Simulation summary

DFT-r2SCAN run on Ca2Pd2Pt4P [I4/mmm] finished: electronic DOS at the Fermi energy = 0.48 per eV per atom
DFT-r2SCAN run on CaAu2InAl [P4/nmm] finished: electronic DOS at the Fermi energy = 0.38 per eV per atom
r2SCAN+rVV10 run on FeTa2S4 [P-3m1] finished: electronic DOS at the Fermi energy = 0.30 per eV per atom
DFT-r2SCAN run on Sr3Ge2Si2 [C2/m] finished: electronic DOS at the Fermi energy = 0.27 per eV per atom